First-principles data

crystal, space group, experiment, functional, result
La4N2SeS2, "C2/m, monoclinic", -, HSE06, ε_∞ 6.04; index of refraction 2.46; Δn 0.141; below-gap reflectance 0.178; electronic polarisability 33.5 Å³ per formula unit
MnGa2TeS3, "P1, triclinic", -, HSE06, ε_∞ 5.80; index of refraction 2.41; Δn 0.063; below-gap reflectance 0.171; electronic polarisability 25.0 Å³ per formula unit
CaPtF5, "C2/c, monoclinic", -, HSE06, ε_∞ 2.72; index of refraction 1.65; Δn 0.341; below-gap reflectance 0.060; electronic polarisability 9.68 Å³ per formula unit
Sm3MnAlS7, "P63, hexagonal", -, r²SCAN and HSE06, ε_∞ 6.32; ionic permittivity 9.81; index of refraction 2.51; Δn 0.023; below-gap reflectance 0.185; electronic polarisability 39.5 Å³ per formula unit
Zn4MnSe5, "Cm, monoclinic", -, r²SCAN and PBEsol+U, ε_∞ 7.13; ionic permittivity 2.98; index of refraction 2.67; Δn 0.005; below-gap reflectance 0.207; electronic polarisability 37.2 Å³ per formula unit
CaMg14ZnO16, "P4/mmm, tetragonal", -, r2SCAN, ε_∞ 3.16; ionic permittivity 8.52; index of refraction 1.78; Δn 0.011; below-gap reflectance 0.078; electronic polarisability 30.8 Å³ per formula unit
PrZn3P3, P63/mmc, -, HSE06, ε_∞ 11.6; index of refraction 3.41; Δn 0.083; below-gap reflectance 0.299; electronic polarisability 26.3 Å³ per formula unit
OsGa2, "Fddd, orthorhombic", -, HSE06, ε_∞ 19.9; index of refraction 4.46; Δn 0.497; below-gap reflectance 0.402; electronic polarisability 8.73 Å³ per formula unit
MnP2O7, "P-1, triclinic", -, HSE06, ε_∞ 3.64; index of refraction 1.91; Δn 0.166; below-gap reflectance 0.098; electronic polarisability 13.2 Å³ per formula unit
Mg6SiO8, "Fm-3m, cubic", -, r2SCAN, ε_∞ 2.87; ionic permittivity 5.40; index of refraction 1.69; Δn 0.000; below-gap reflectance 0.066; electronic polarisability 13.1 Å³ per formula unit
CsCuO, "Cmcm, orthorhombic", -, r²SCAN and r²SCAN+rVV10, ε_∞ 3.96; ionic permittivity 4.98; index of refraction 1.99; Δn 0.580; below-gap reflectance 0.109; electronic polarisability 8.95 Å³ per formula unit
NaMnSb, "P4/nmm, tetragonal", -, HSE06, ε_∞ 8.44; index of refraction 2.91; Δn 0.387; below-gap reflectance 0.238; electronic polarisability 12.6 Å³ per formula unit
Ba3Hf2MoO9, "C2/m, monoclinic", -, r²SCAN+U and HSE06, ε_∞ 4.61; ionic permittivity 26.5; index of refraction 2.15; Δn 0.026; below-gap reflectance 0.133; electronic polarisability 27.9 Å³ per formula unit
La3SiN4F, "Pnma, orthorhombic", -, HSE06, ε_∞ 5.96; index of refraction 2.44; Δn 0.085; below-gap reflectance 0.176; electronic polarisability 19.7 Å³ per formula unit
CuMnInTe3, "Cm, monoclinic", -, HSE06, ε_∞ 8.12; index of refraction 2.85; Δn 0.063; below-gap reflectance 0.231; electronic polarisability 30.4 Å³ per formula unit
olivine LiFePO4, -, "refractive index = 1.694 (triphylite, at 589 nm, least principal value), size of the birefringence = 0.008 (triphylite)", HSE06, ε_∞ 2.92; index of refraction 1.71; Δn 0.011; below-gap reflectance 0.068; electronic polarisability 6.76 Å³ per formula unit